| Crystal | Symmetry | Method | Result |
|---|---|---|---|
| ordered Hf0.5Ti0.5S2 | C2/m, No. 12 | PET-MAD-S 1.6+D3(BJ) (machine-learned potential) | volume of the unit cell (12 atoms) 248.0 Å³ |
| barium monotelluride | Pm-3m, No. 221 | r2SCAN+D3(BJ) | volume of the unit cell (Z = 1) 75.28 Å³ |